Computed values

With Meep, on r2SCAN+U with the gap of HSE06, we obtain for SrV2O5 (Pmmn) a wire-grid polarization extinction ratio (PER) at 365 nm of 0.6 dB and a wire grid polariser transmission at 365 nm of 95 %. Calculations on monoclinic SnZnSbAs (Cc) with HSE06 + SOC yield a carrier concentration n = p in the undoped material at 300 K of 1.4e+14 cm⁻³, a carrier concentration n = p in the undoped material at 600 K of 4.4e+16 cm⁻³ and a carrier concentration n = p in the undoped material at 900 K of 5.5e+17 cm⁻³. With r²SCAN, we obtain for hexagonal AgLa3GeS7 (P63) a max. thickness-shear k² of 3.6 %, a highest transverse thin-film piezoelectric coefficient e_31,f of 0.62 C/m2 and a highest piezoelectric harvester figure of merit of 2.6 GPa. Calculations on rhombohedral MnBO3 (R-3) with r2SCAN+U yield an elastic tensor component C15 of -2.1 GPa. Calculations on tetragonal YOI (P4/nmm) with r2SCAN+rVV10 yield a shortest Y–O bond length of 2.24 Å and a shortest Y–I bond length of 3.36 Å. Calculations on holes in tetragonal PdCs2I2Cl4 (I4/mmm) with HSE06 + SOC yield a thermoelectric power (TEP) at 600 K with doping of 1e+18 per cubic centimetre of 695 μV/K, a thermoelectric power (TEP) at 600 K with doping of 1e+19 per cubic centimetre of 498 μV/K, a thermoelectric power (TEP) at 600 K with doping of 1e+20 per cubic centimetre of 307 μV/K and a thermoelectric power (TEP) at 600 K with doping of 1e+21 per cubic centimetre of 144 μV/K. With G0W0 with spin-orbit coupling, we obtain for wurtzite AlSb a calculated E_g of 1.69 eV. In the lab, AlSb (zincblende, F-43m) shows a band gap of 1.6 eV (0 K). With r²SCAN, we obtain for triclinic WErO4Br (P-1) a mean net atomic charge of Er from Bader analysis of 2.26 e, a mean net atomic charge of W from Bader analysis of 3.01 e, a mean net atomic charge of O from Bader analysis of -1.14 e and a mean net atomic charge of Br from Bader analysis of -0.71 e. Calculations on Tl2CuCo3F12 (P1) with r2SCAN+U yield a Tl 6s orbital occupancy per atom of 1.9, a mean energy of the filled thallium 6s states measured from the valence band edge of -3.14 eV, a Tl 6p orbital occupancy per atom of 0.3, a mean energy of the filled thallium 6p states measured from the valence band edge of -3.92 eV, a Cu 3d orbital occupancy per atom of 9.1 and a mean energy of the filled copper 3d states measured from the valence band edge of -2.09 eV. Calculations on triclinic LiAlI4O12 (P-1) with r2SCAN+rVV10 shifted to the HSE06 gap yield a refractive index in the long-wavelength limit of 2.02, a high-frequency dielectric constant of 4.09, an index of refraction at 589 nm of 2.08, a static electronic birefringence of 0.185, an optical anisotropy Δn (589 nm) of 0.206 and an Abbe no. of 27. Calculations on orthorhombic IrSe2 (Pnma) with r²SCAN yield a shear modulus μ of 51.8 GPa, a tensile modulus of 132 GPa, a Poisson's coefficient ν of 0.28, a crystal density of 9.75 g/cm^3, a bulk modulus −V(∂P/∂V) of 88.5 GPa and an elastic anisotropy (universal index) of 0.71. Calculations on orthorhombic FeMnLaO5 (Pbam) with r2SCAN+U yield a c-axis electron effective mass of 2.1 m0, an electron mass parallel to the a-axis of 2.9 m0 and a m_e*[010] of 8.6 m0. With r²SCAN, we obtain for LaPt2As2 (P4/nmm) a real relative permittivity (n² − k²) at 633 nm of 3.7 and an imaginary permittivity ε″ at 633 nm of 15. Calculations on Cs5PtAu2 (Pbam) with r²SCAN yield a mean net atomic charge of Cs from Bader analysis of 0.67 e, a mean net atomic charge of Pt from Bader analysis of -1.41 e and a mean net atomic charge of Au from Bader analysis of -0.97 e. With HSE, we obtain for trigonal InTlGeCl6 (P312) a calculated E_g of 3.56 eV. With r2SCAN with HSE06 band edges, we obtain for interstitial Sn in Mg2SnS4 (Pnma) (in the growth that favours it most) (remark: further charges may be stable) a defect formation energy at the valence band maximum (q = +4) of -2.12 eV, a defect formation energy at the valence band maximum (q = +3) of -1.51 eV, a defect formation energy at the valence band maximum (q = +2) of -0.78 eV, a defect formation energy at the valence band maximum (q = +1) of 1.30 eV and a defect formation energy at the valence band maximum (q = 0) of 3.22 eV. With r2SCAN+U, we obtain for BaLaFeO4 (I4mm) a compression modulus of 115 GPa. With r²SCAN, we obtain for monoclinic Rh2CrK3Se6 (C2/m) a mean Bader basin volume V_Bader of K of 20.8 Å^3, a mean Bader basin volume V_Bader of Cr of 11.2 Å^3, a mean Bader basin volume V_Bader of Rh of 16.2 Å^3 and a mean Bader basin volume V_Bader of Se of 28.5 Å^3. With r²SCAN, we obtain for BaCl2·2H2O (P21/c) a single-axis rms displacement u_rms (Ba, 0 K) of 0.044 Å, a single-axis rms displacement u_rms (O, 0 K) of 0.076 Å, a single-axis rms displacement u_rms (H, 0 K) of 0.150 Å and a single-axis rms displacement u_rms (Cl, 0 K) of 0.065 Å. With r2SCAN + SOC, we obtain for orthorhombic TiLaAsO2 (Cmcm) (remark: The undoped crystal's own electrons and holes change the coefficient by 10 μV/K or more up to 10¹⁹ per cm³ at 300 K, up to 10²⁰ at 600 K and up to 10²⁰ at 900 K, and the second set's often at heavier doping and lower temperature too. Those values, of which some even have their sign reversed, hang on the overlap, and on giving electrons and holes the same relaxation time. r2SCAN can close a real gap. HSE06 gives these bands a gap of 0.04 eV) a S_undoped(300 K) of -31 μV/K, a S_undoped(600 K) of -24 μV/K and a S_undoped(900 K) of -17 μV/K. Calculations on Al0.5625Ga0.4375N/Al0.125Ga0.875N on GaN(10−10) with HSE06 + SOC (remark: this method failed a lab check: barrier for holes) yield a barrier height for holes going from Al0.5625Ga0.4375N to Al0.125Ga0.875N of -0.262 eV. With HSE, we obtain for H in an interstitial position (H_i) in monoclinic Rb2Bi2Se3O9F2 (Cm) a (+1/−1) charge transition level above the VBM of 3.06 eV and a (+1/−1) charge transition level below the CBM of 1.46 eV. Calculations on Au2TiAl (P4/mmm) with r²SCAN yield a zz component of the Ti electric-field-gradient tensor in its principal axis system of 1.87 ×10²¹ V/m², an asymmetry parameter of the electric field gradient at Ti of 0.00, a modulus of the titanium nuclear quadrupole coupling e²Qq/h of 11.2 MHz, a maximum titanium nuclear quadrupole resonance (NQR) frequency of 2.40 MHz and a zz component of the Al electric-field-gradient tensor in its principal axis system of -0.04 ×10²¹ V/m². Calculations on NaDyW2O8 (I-4) with r²SCAN yield a shear modulus μ of 37 GPa and a tensile modulus of 97 GPa.